| Compound | Space group | Theory | Remark | Result |
|---|---|---|---|---|
| SrMgBi$_{2}$ | I4/mmm, tetragonal | r2SCAN+rVV10 | - | bulk elastic modulus 36 GPa |
| Ca$_{2}$Ag$_{3}$Sn$_{2}$ | C2/m, monoclinic | r2SCAN | - | G 25.7 GPa; modulus of elasticity 66.8 GPa; Poisson coefficient 0.30; density ρ 6.34 g/cm3; bulk modulus of elasticity 56.2 GPa; elastic anisotropy index Aᵁ 0.33 |
| Nd$_{2}$CuGe$_{2}$O$_{8}$ | Cm, monoclinic | r2SCAN+U | - | V$_{zz}$ at the Cu nucleus -12.9 ×10²¹ V/m²; asymmetry parameter of the electric field gradient at Cu 0.18; abs(C$_{Q}$) for Cu 68.7 MHz; Cu NQR frequency ν$_{NQR}$ (highest line) 34.6 MHz |
| Ta$_{4}$S$_{9}$Cl$_{8}$ | I4mm, tetragonal | r2SCAN+rVV10 | - | average volume per atom 25.0 A^3/atom |
| Pd15PtSn4 | P4/mmm | r2SCAN | - | tin 5p occupation number per atom 2.4; DOS-weighted average of E − E$_{F}$ over occupied Sn 5p states -4.32 eV |
| FrNa2Ag3Sb2 | R-3m | r2SCAN | doubtful: it relaxed to a cell whose proportions differ from the given one's by over 8% | average volume per atom 31.9 A^3/atom |
| Fe$_{2}$SiO$_{4}$ | R-3, rhombohedral | r2SCAN+U | - | mean on-site interatomic force constant (IFC) for Fe 165 N/m; mean on-site interatomic force constant (IFC) for Si 637 N/m; mean on-site interatomic force constant (IFC) for O 257 N/m |
| Cs$_{2}$ThUS$_{6}$ | Fm-3m, cubic | r2SCAN+rVV10 | - | electron effective mass m$_{n}$* (density of states) 34 m_0; N$_{C}$ (300 K) 5e+21 cm^-3; energy difference between the first and second conduction bands 0.13 eV; effective mass of a hole (m*$_{h}$) 0.74 m_0; valence-band density-of-states effective mass 3.6 m_0; effective density of states for holes at room temperature 1.7e+20 cm^-3 |